DFT results

## BaThAs2 (R-3m), (10-14) surface
r2SCAN results
surface ionization potential: 3.74 eV

## monoclinic ZrO2(001) surface, O termination above O and Zr, from the bulk band edges
HSE06 results
surface ionization potential: 8.22 eV